First-principles data

Task: estimate the r2SCAN+rVV10 result for Cu1 F8 Ta1 in P2/c, no. 13.
Answer: cell volume V 252.8 Å³ and number of formula units Z 2

Q: What does Stillinger-Weber (force field) give for Se1 Te2 Zn3 in I4̄m2, no. 119?
A: The cell volume V is 318.0 Å³, the number of formula units Z is 2 and the volume per atom is 26.50 Å³.

Task: estimate the r2SCAN+rVV10 result for USb2S6 in C2/m.
Answer: unit-cell volume 469.3 Å³, number of atoms in the cell 18 and volume per atom 26.07 Å³

Q: What does r2SCAN+rVV10 give for As1 S3 in I2₁3, no. 199?
A: The volume of the unit cell is 804.5 Å³, the number of formula units Z is 8 and the volume per atom is 25.14 Å³.

Q: What does DFT-PBEsol give for O6 P1 Sb1 Sr1 in P312, no. 149?
A: The volume of the unit cell is 114.5 Å³ and the number of formula units Z is 1.

Task: estimate the DFT-r2SCAN result for Co5 Ir6 V1 in Immm, no. 71.
Answer: unit cell volume 307.4 Å³ and number of atoms in the cell 24

Q: What does PBE+D3(BJ) give for Br1 N1 Nb1 in P3m1, no. 156?
A: The unit cell volume is 52.23 Å³ and the number of atoms in the cell is 3.

Q: What does MACE-MPA-0 (machine-learned potential) give for Mo1 P1 Zr1 in P6̄2m, no. 189?
A: The cell volume V is 143.5 Å³, the number of atoms in the cell is 9 and the volume per atom is 15.95 Å³.

Q: What does DFT-PBEsol give for Cs3 I5 Rb2 in C2/m, no. 12?
A: The volume of the unit cell is 1055 Å³, the number of formula units Z is 2 and the volume per atom is 52.75 Å³.

Task: estimate the DFT-PBEsol result for S2 Sn1 in Fd3̄m, no. 227.
Answer: cell volume 1110 Å³ and number of formula units Z 16

Q: What does PET-MAD-S 1.6+D3(BJ) (machine-learned potential) give for half-Heusler HfPtGe?
A: The unit cell volume is 226.6 Å³ and the number of formula units Z is 4.

Task: estimate the PBE+U result for Co1 K2 Mn2 O4 in C2/c, no. 15.
Answer: unit cell volume 575.6 Å³ and number of formula units Z 4

Q: What does DFT-r2SCAN give for RaAlH5 in Pna21?
A: The unit cell volume is 351.1 Å³ and the number of formula units Z is 4.

Q: What does DFT-PBE give for As2 Eu1 Ir2 in I4/mmm, no. 139?
A: The unit cell volume is 197.5 Å³ and the number of formula units Z is 2.

Q: What does DFT-r2SCAN give for Ge2 Ir1 Y2 in P4/mbm, no. 127?
A: The unit cell volume is 197.5 Å³ and the number of formula units Z is 2.

Task: estimate the DFT-r2SCAN result for Ba6 In3 Mg20 in R3̄m, no. 166.
Answer: unit cell volume (hexagonal axes) 2574 Å³ and number of atoms in the cell 87

Task: estimate the r2SCAN+U result for F3 Mo1 in R32, no. 155.
Answer: unit cell volume (hexagonal axes, 24 atoms) 351.8 Å³

Task: estimate the DFT (LDA) result for Sn4Hf3GeN8 in Pm.
Answer: volume of the conventional unit cell (Z = 1) 247.6 Å³

Q: What does PET-OMat-S (machine-learned potential) give for Hf1 O4 Sn1 in P4̄m2, no. 115?
A: The unit cell volume is 69.94 Å³, the number of formula units Z is 1 and the volume per atom is 11.66 Å³.

Q: What does r2SCAN+rVV10 give for Bi2 La4 O1 in I4/mmm, no. 139?
A: The cell volume is 415.8 Å³ and the number of atoms in the cell is 14.

Task: estimate the PBEsol+D3(BJ)-ATM result for Ag1 Ba1 H6 Ir1 in F4̄3m, no. 216.
Answer: unit cell volume 401.6 Å³ and number of atoms in the cell 36

Task: estimate the DFT-r2SCAN result for LiLuW2O8 in P2/c.
Answer: cell volume 285.1 Å³, number of atoms in the cell 24 and volume per atom 11.88 Å³

Task: estimate the DFT-r2SCAN result for Nb2 V1 in Cmmm, no. 65.
Answer: cell volume V (Z = 4) 198.2 Å³

Q: What does SCAN+rVV10 give for Mg2 O4 Ti1 in Pbam, no. 55?
A: The unit cell volume (Z = 2) is 141.0 Å³.